{"compound": "Sc2Se3", "space_group": "#12", "system": "magnesium-on-scandium substitution, site 2d at 0 0.5 0.5, in the growth that favours it most", "method": "r2SCAN with HSE06 band edges", "defect formation energy at the valence band maximum (q = 0) [eV]": 0.82, "defect formation energy at the valence band maximum (q = -1) [eV]": 0.83}
{"compound": "β-Li3TaO4", "space_group": "C2/c", "system": "interstitial H, in the growth that favours it most", "method": "r2SCAN with HSE06 band edges", "defect formation energy at the valence band maximum (q = +1) [eV]": -2.11, "defect formation energy at the valence band maximum (q = 0) [eV]": 3.27, "defect formation energy at the valence band maximum (q = -1) [eV]": 7.19}